Task: estimate the vdW-DF result for SnH3Cl in Cmc21, orthorhombic.
Answer: unit cell volume 397.4 Å³, number of formula units Z 4 and volume per atom 19.87 Å³

Q: What does DFT-HSE06 give for PdNiAs (palladium nickel arsenide) in P-62m, hexagonal?
A: The volume of the unit cell (9 atoms) is 121.7 Å³.

Q: What does DFT-r2SCAN give for Dy3Au3Sb4 in I-43d?
A: The unit cell volume is 964.0 Å³ and the number of atoms in the cell is 40.

Q: What does DFT-r2SCAN give for La2CuAu3 intermetallic in Pmm2, orthorhombic?
A: The cell volume is 141.3 Å³, the number of formula units Z is 1 and the volume per atom is 23.55 Å³.

Task: estimate the DFT-HSE06 result for Ag3SnSe4 (silver tin selenide) in Fmm2, orthorhombic.
Answer: cell volume V 877.4 Å³, number of atoms in the cell 32 and volume per atom 27.42 Å³

Q: What does DFT-PBEsol give for ZrV2Nb3 intermetallic in Imm2, orthorhombic?
A: The unit cell volume (Z = 4) is 403.4 Å³.

Task: estimate the DFT-r2SCAN result for Mn4CoNiPt2 in P4/mmm.
Answer: volume of the unit cell 109.9 Å³ and number of atoms in the cell 8

Q: What does SCAN give for SrMg2Sb2 (strontium magnesium antimonide) in I4/mmm, tetragonal?
A: The cell volume V is 291.7 Å³, the number of atoms in the cell is 10 and the volume per atom is 29.17 Å³.

Task: estimate the DFT-HSE06 result for PrNiO3 in P21/c.
Answer: unit cell volume (20 atoms) 223.6 Å³ and volume per atom 11.18 Å³

Q: What does DFT-PBEsol give for B20 rhodium monogermanide?
A: The cell volume (Z = 4) is 115.0 Å³.

Task: estimate the r2SCAN+rVV10 result for Hf2Zr2P (hafnium zirconium phosphide) in P-3m1, trigonal.
Answer: cell volume (5 atoms) 106.7 Å³ and volume per atom 21.34 Å³

Q: What does r2SCAN+U give for LiNi4O5 in I4/m?
A: The volume of the conventional unit cell is 176.2 Å³ and the number of atoms in the cell is 20.